PBEsol predicts that NbTiGeSi3 (space group C2) has a conventional cell volume of 173.7 Å³ and a number of atoms in the cell of 12.
SevenNet-0 (machine-learned potential) gives CoIrNi (space group P3m1) a conventional cell volume (Z = 1) of 37.17 Å³ and a volume per atom of 12.39 Å³.
PET-MAD-S 1.6 (machine-learned potential) predicts that Ru6NbTa (space group P4/mmm) has a conventional cell volume of 116.4 Å³, a number of formula units Z of 1 and a volume per atom of 14.56 Å³.
PET-OMAD-S (machine-learned potential) predicts that InB2N2P (space group P3m1) has a conventional cell volume (6 atoms) of 65.74 Å³.
r²SCAN+U predicts that UCeBa2O6 (space group C2/m) has a conventional cell volume of 348.6 Å³ and a number of formula units Z of 2.
LDA predicts that Hf2ZrN (space group Cmmm) has a conventional cell volume (8 atoms) of 133.9 Å³.
r2SCAN predicts that PdCa2 (space group Pnma) has a conventional cell volume of 325.3 Å³, a number of formula units Z of 4 and a volume per atom of 27.11 Å³.
PBE gives NbBiSr2O6 (space group P4/mmm) a conventional cell volume (10 atoms) of 155.7 Å³.